AgScO2 (space group P63/mmc) by r2SCAN => one-dimensional r.m.s. amplitude of vibration of silver atoms at 298 K 0.111 Å, one-dimensional r.m.s. amplitude of vibration of scandium atoms at 298 K 0.075 Å, one-dimensional r.m.s. amplitude of vibration of oxygen atoms at 298 K 0.078 Å
Ga3K (space group I-4m2) by r2SCAN (remark: without LO-TO splitting) => highest-frequency Γ mode without LO–TO splitting 284 cm^-1